| formula | space group | system | method | remark | result |
|---|---|---|---|---|---|
| Cd2HgTe3 | #44 | - | DFT-r2SCAN | - | calculated electronic band gap 0.6 eV |
| Sn2SrBa2O7 | #139 | - | DFT-r2SCAN | - | B/G 1.84; longitudinal sound velocity 5.80 km s⁻¹; S-wave velocity VS 3.26 km s⁻¹; mean sound velocity vm 3.63 km s⁻¹; characteristic Debye temperature Θ 437 K; minimum lattice thermal conductivity κ_min 1.1 W m-1 K-1 |
| CrNaSi2O6 | #15 | - | r2SCAN+U | - | average QTAIM charge of Na 0.89 e; average QTAIM charge of Cr 1.95 e; average QTAIM charge of Si 3.33 e; average QTAIM charge of O -1.58 e |
| SnAlLa2 | #38 | - | DFT-PBEsol | - | lowest ω_opt(Γ) (< 0 if imaginary) 85.60 cm⁻¹ |
| RuTl4F6 | #167 | - | DFT-HSE06 | - | calculated direct gap Eg^dir 1.91 eV |
| δ-Ni2Si(001)/Ruddlesden-Popper Ba2ZrS4(001) | - | - | r2SCAN+rVV10 | - | shortest film–substrate distance 2.16 Å; interface dipole 1.71 eV |
| VNi3/H-terminated diamond(111) interface | - | - | r2SCAN with HSE06 band edges | this method failed its lab check | electron injection barrier 4.61 eV; hole injection barrier 0.69 eV |
| TiTa2HfO8 | #10 | at 5 GPa | DFT-r2SCAN | - | electronic DOS in a window of about ±0.4 eV centered on the Fermi energy 0.294 states/eV per atom; spin polarization near EF 66.50 %; largest atomic spin magnetic moment 0.885 Bohr magnetons |